Computed values

Task: estimate the r2SCAN result for CdMg₄S₄Se (I-4m2, No. 119) (-4.5% (110) biaxial strain).
Answer: strain along the (110) plane normal 5.760 %

Q: What does r2SCAN+rVV10 with HSE06 band edges give for H in an interstitial position (Hᵢ) in K₂AuP (Cmcm, No. 63) (remark: further charges may be stable)?
A: The transition level ε(+/-) measured from the VBM is 1.31 eV and the transition level ε(+/-) measured down from the CBM is 0.18 eV.

Q: What does r2SCAN shifted to the HSE06 gap give for NaGa₃O₂F₆ (P-3m1, No. 164)?
A: The long-wavelength index of refraction is 1.50, the electronic part of the relative permittivity (εel) is 2.25, the index of refraction at 589 nm is 1.51, the long-wavelength Δn is 0.053, the birefringence Δn at 589 nm is 0.055 and the Abbe number is 75.

Task: estimate the M06-SX result for AgCuAl2O4 (P-6m2) (-1.2% biaxial strain in the (0001) plane).
Answer: calculated energy gap 2.89 eV

Q: What does r2SCAN with spin–orbit coupling give for HgHI (C2, No. 5)?
A: The spin splitting of the valence band is 35 meV, the valence-band spin-splitting coefficient α is 0.23 eV Å, the CB spin splitting is 54 meV and the spin-splitting coefficient α for conduction electrons is 0.66 eV Å.

Task: estimate the r2SCAN result for LaYPS (R3m, No. 160).
Answer: optical reflectivity R at 450 nm 27 %, optical reflectivity R at 550 nm 19 %, optical reflectivity R at 633 nm 8 % and optical reflectivity R at 650 nm 6 %

Task: estimate the r2SCAN result for the (100) PbO₂ surface (Pnma, No. 62) (d_slab = 12.2 Å).
Answer: surface energy γ 0.64 J/m^2

Task: estimate the r2SCAN result for CuZrTiO₅ (P2₁2₁2₁, No. 19).
Answer: net magnetization 0.00 μB/atom